Computed values

intermetallic MnFeNi2 (P4mm, No. 99) was studied in MEAM (force field), where its cell volume equals 46.25 Å³ and its number of formula units Z equals 1.

thallium scandium cadmium fluoride (TlScCdF6) (P312, No. 149) was studied in DFT-r2SCAN, where its cell volume equals 165.5 Å³ and its number of atoms in the cell equals 9.

Within r²SCAN+rVV10, Sc2Te2Se (R-3m) is found to have a cell volume (hexagonal axes, Z = 3) of 411.9 Å³.

Within PET-OMat-S (machine-learned potential), titanium nickel silicide (TiNiSi4) (R-3m, No. 166) is found to have a cell volume (hexagonal axes) of 267.1 Å³ and a number of formula units Z of 3.

YSc2In3N6 (C2/m) was studied in PET-OMAD-S (machine-learned potential), where its cell volume equals 298.7 Å³ and its number of atoms in the cell equals 24.

Within r²SCAN+rVV10, MgHg4SeS4 (I-4, No. 82) is found to have a cell volume of 510.8 Å³ and a number of formula units Z of 2.

TaP (I41md) was studied in DFT (LDA), where its cell volume equals 121.5 Å³ and its number of formula units Z equals 4.

intermetallic Y2Au2In (Cmmm, No. 65) was studied in PET-MAD-S 1.6 (machine-learned potential), where its cell volume equals 236.5 Å³ and its number of formula units Z equals 2.

Within HISS, intermetallic Nb2Mn3Au (P6_3/mmc, No. 194) (remark: doubtful: it relaxed to a cell whose proportions differ from the given one's by over 8%) is found to have a cell volume (Z = 2) of 169.4 Å³.

rock-salt ScN (Fm-3m) was studied in DFT-r2SCAN, where its cell volume (Z = 4) equals 91.04 Å³ and its volume per atom equals 11.38 Å³.

copper oxide (Cu7O3) (C2/m, No. 12) was studied in DFT-r2SCAN, where its cell volume (Z = 16) equals 2011 Å³.

ScZr4Cd (Cmmm) was studied in DFT-PBEsol, where its cell volume equals 261.5 Å³ and its number of atoms in the cell equals 12.